Calculated properties

triple perovskite LiBa₃Os₂O₉ | r2SCAN | reflectance at 450 nm: 19 % | reflectance at 550 nm: 31 % | reflectance at 633 nm: 25 % | reflectance at 650 nm: 23 %
thallium cadmium iron iodide TlCdFe₂I₈ (space group P1) | r2SCAN+U+rVV10 | volume per atom: 39.8 Å3/atom
AgInSnTeSe3 (space group P1) | SCAN (remark: doubtful: it includes the strain energy of another functional's geometry) | formation enthalpy: -0.37 eV per atom
CaMg3(CO3)4 (space group R32), (11-23) surface, ending in O over 2 O, O and Ca, from the bulk band edges | r2SCAN | VBM depth below vacuum: 6.95 eV
Ta-Fe-In compound Ta₃Fe₈In (space group P3m1) | r2SCAN | Fe–Fe nearest-neighbor distance: 2.40 Å | dNN(Ta–Fe): 2.79 Å | dNN(Fe–In): 2.86 Å
LaH₂I (space group P3̄m1), +5.4% shear strain between [11-20] and [0001] | r2SCAN+D3(BJ) | energy relative to the unstrained structure: 1.431 meV atom⁻¹ | shear stress: 0.379 GPa
CaPbHf2O6 (space group Imm2) | r2SCAN | hole effective mass mh* harmonically averaged over directions: 1.776 m₀
Zr-Nb-In compound Zr₂NbIn (space group P4/mmm) | r2SCAN | ⟨q_Bader⟩(Zr): 0.86 e | ⟨q_Bader⟩(Nb): -0.48 e | ⟨q_Bader⟩(In): -1.24 e
inverse spinel NiFe2O4 (space group Imma) | PBE+U | magnetic moment per atom: 0.29 μB per atom [measured: NiFe2O4 (spinel, Fd-3m): saturation moment per atom = 0.329 μB (low temperature)]
sodium lithium magnesium iodide NaLiMg₂I₆ (space group Cm) | r2SCAN | ρ: 3.695 g/cc | mean NN distance: 2.785 Å | unit-cell parameter a: 19.61 Å | b-axis lattice constant: 4.474 Å | unit-cell parameter c: 8.802 Å | β (conventional cell): 102.1 °
HfRuSn (space group Pnma) | r2SCAN | real part of the relative permittivity at 633 nm: 7.7 | absorptive part ε2 of the complex permittivity for 633 nm light: 22
Pd6PtGa (space group P4/mmm) | r2SCAN | dNN(Pd–Ga): 2.71 Å | Pd–Pd nearest-neighbor distance: 2.71 Å | dNN(Pd–Pt): 2.77 Å
antiperovskite Co₃CuN | r2SCAN | intraband plasma frequency: 3.02 eV | vF,rms: 3.28 ×10⁵ m/s | ρλ: 22.1 ×10⁻¹⁶ Ω m² | charge-current spin polarization Pj: 54 %
Pd-Ga compound Pd₇Ga₃ (space group C2/m), (510) face, terminated by Pd over Pd and Pd₃Ga₃ | r2SCAN | work function: 4.78 eV
Ru-Co-Zn compound RuCo₆Zn (space group P4/mmm) | PBEsol | spin polarization P close to the Fermi level: -24.71 % | maximum spin magnetic moment on a single atom: 1.422 μB
potassium thallium plutonium chloride KTlPuCl₆ (space group P3̄1c) | r2SCAN+rVV10 shifted to the HSE06 gap | static refractive index n(0): 1.82 | electronic contribution to the dielectric constant: 3.31 | index of refraction n for 589 nm light: 1.96 | static electronic birefringence: 0.052 | birefringence (λ = 589 nm): 0.076 | direct absorption edge (α = 1 μm⁻¹): 2.16 eV
scandium silicide Sc₅Si₄ (space group Pnma) | r2SCAN | B0: 94 GPa
cesium lithium tin oxide CsLiSnO₃ (space group P2₁/m) | r2SCAN shifted to the HSE06 gap | index of refraction at 24° to the a-axis for a wavelength of 589 nm: 1.80 | n (λ = 589 nm, E at 48° to c): 1.84 | refractive index nb at 589 nm: 1.87
Ba-Bi compound Ba₅Bi₃ (space group P6₃/mcm), at 300 K | r2SCAN+rVV10 | wavenumber below which modes carry 50% of the heat in a polycrystal with 100 nm grains: 48 1/cm | wavenumber below which modes carry 90% of the heat in a polycrystal with 100 nm grains: 81 1/cm
scandium indium fluoride ScIn₂F₆ (space group P1̄) | r2SCAN | n(F 2p) per atom summed over filled states: 5.6 | centroid of the occupied F 2p PDOS (EF = 0): -5.39 eV
Hf-Ti-Fe compound HfTiFe₄ (space group P3̄m1) | r2SCAN | product of resistivity and electron mean free path along the least favourable axis: 22.5 ×10⁻¹⁶ Ω m² | charge-current spin polarization Pj: 22 %
K/diamond (001) | r2SCAN | interfacial energy: 4.52 J/m²
Ti5Nb2Mo2 (space group C2/m) | r2SCAN | second-order elastic constant C44: 69.9 GPa | second-order elastic constant C55: 55.7 GPa | second-order elastic constant C66: 19.1 GPa | second-order elastic constant C15: -1.8 GPa | second-order elastic constant C25: 8.3 GPa | second-order elastic constant C35: -3.6 GPa
La-Au-Sn compound LaAu₂Sn (space group P6₃/mmc) | r2SCAN | N(EF) with SOC: 0.53 per eV per atom